Calculated properties

At the r²SCAN level, the Ca-In-Ga compound Ca4In2Ga (space group R-3m, No. 166) shows a nearest neighbours (Ca–In) of 3.24 Å and a nearest neighbours (Ca–Ga) of 3.25 Å.
According to r²SCAN, Ti6GaC4 (space group Cmcm) has a nearest neighbours (Ti–C) of 2.06 Å and a nearest neighbours (Ti–Ga) of 2.58 Å.